Simulation summary

Cs2LiYF6 [Fm-3m] by HSE06 -> cell volume V 699.6 Å³, number of atoms in the cell 40, volume per atom 17.49 Å³
intermetallic RuRh [P-6m2] by PBE -> unit cell volume 27.80 Å³, number of formula units Z 1
rhombohedral perovskite cesium tribromogermanate by r2SCAN -> volume of the unit cell (hexagonal axes) 545.3 Å³, number of atoms in the cell 15
erbium manganese oxide (Er7Mn8O24) [Pm] by r2SCAN+U -> conventional cell volume (39 atoms) 427.0 Å³
Fe2Si [P63/mmc] by PBEsol -> unit cell volume (Z = 2) 65.00 Å³
indium gallium aluminum nitride (In2GaAlN4) [Ama2] by GFN1-xTB (tight binding) -> unit cell volume 471.6 Å³, number of formula units Z 4
titanium telluride (Ti3Te2) [I4/mmm] by r2SCAN+D3(BJ) -> cell volume V 215.3 Å³, number of formula units Z 2, volume per atom 21.53 Å³
intermetallic WAl14 [P4_2/mnm] by r2SCAN -> volume of the conventional unit cell 479.4 Å³, number of formula units Z 2, volume per atom 15.98 Å³